Computed values

* ordered Zr0.5Ti0.5O2 (Cmmm, #65): r2SCAN cell volume V (12 atoms) 139.4 Å³, volume per atom 11.62 Å³
* Cs2CrClBr5 (I4mm): r2SCAN cell volume (Z = 2) 598.6 Å³